First-principles data

We ran HSE06+SOC on n-type conduction in Ta2BaN4 (Cc) and found that its Seebeck coefficient S at room temperature and doping concentration 1e+18 cm⁻³ is -631 uV/K, its Seebeck coefficient S at room temperature and doping concentration 1e+19 cm⁻³ is -434 uV/K, its Seebeck coefficient S at room temperature and doping concentration 1e+20 cm⁻³ is -248 uV/K and its Seebeck coefficient S at room temperature and doping concentration 1e+21 cm⁻³ is -103 uV/K.